Calculated properties

formula, symmetry, theory, result
NaIn(TeO3)2, Pbca, r²SCAN, unit cell volume 1210 Å³; number of formula units Z 8
LaCN2Br, P21/m, r²SCAN, unit cell volume (Z = 2) 170.4 Å³
NaCl-type ScSb, -, r2SCAN+rVV10, unit cell volume (8 atoms) 201.2 Å³
C40 TaSi2, P6422, PET-MAD-S 1.6 (machine-learned potential), unit cell volume 128.0 Å³; number of formula units Z 3